Calculated properties

* magnetite (Fe3O4): r2SCAN total magnetic moment per atom 0.6 Bohr magnetons per atom; vs expt.: saturation moment per atom 0.586 μB (approximate)
* Zr2Mn4Fe3C3 in C2/c: r2SCAN total magnetic moment per atom 0.0 Bohr magnetons per atom
* hexagonal Mo1 N5 Y3 in P63mc: r2SCAN total magnetic moment per atom 0.0 Bohr magnetons per atom
* monoclinic Ca1 In4 N4 Na1 in P2/m: r2SCAN+rVV10 (remark: the magnetic order is undecided) total magnetic moment per atom 0.0 Bohr magnetons per atom
* orthorhombic Hf1 Ni5 in Cmmm: r2SCAN total magnetic moment per atom 0.2 Bohr magnetons per atom
* monoclinic Be1 N4 Si2 Zn1 in Pc: r2SCAN total magnetic moment per atom 0.0 Bohr magnetons per atom
* CaAcCr2O8 in I-4m2: r2SCAN+U total magnetic moment per atom 0.0 Bohr magnetons per atom
* Mn3Si2Al in Cmmm, on the lattice of Mn3Ga2Al: HSE06 total magnetic moment per atom 2.0 Bohr magnetons per atom
* monoclinic C1 Hf2 O2 in P21/m: r2SCAN+rVV10 total magnetic moment per atom 0.0 Bohr magnetons per atom
* HfSn2O6 in Pbcn: r2SCAN+rVV10 total magnetic moment per atom 0.0 Bohr magnetons per atom
* cubic Cl6 Cr1 Cs2 In1 in Fm-3m: LDA (remark: not the ground state) total magnetic moment per atom 0.3 Bohr magnetons per atom
* Ba2Sr5Sb3O2 in I4/mmm: r2SCAN+rVV10 total magnetic moment per atom 0.1 Bohr magnetons per atom
* orthorhombic Mn1 N4 Pu2 Sr1 in Cmcm: r2SCAN total magnetic moment per atom 0.0 Bohr magnetons per atom
* (001)-oriented monoclinic Cu1 F6 Zr1 surface in C2/m, 12.4 Å film: r2SCAN+rVV10 total magnetic moment per atom 0.1 Bohr magnetons per atom
* cubic H12 La4 Rh1 in Im-3m: r2SCAN total magnetic moment per atom 0.0 Bohr magnetons per atom
* alpha-SeO2: HSE06+D3 total magnetic moment per atom 0.0 Bohr magnetons per atom